Computed values

Compound	Space group	Method	N_V (300 K) [per cm³]	Energy offset ΔE to the next same-spin valence band [eV]	Splitting between the highest spin-up and highest spin-down valence states [eV]
Cl6GaRbU	P-31c	r²SCAN+U	1.9e+20	0.00	0.54
F4V	C2/m	r²SCAN+U+rVV10	2.2e+21	1.88	2.03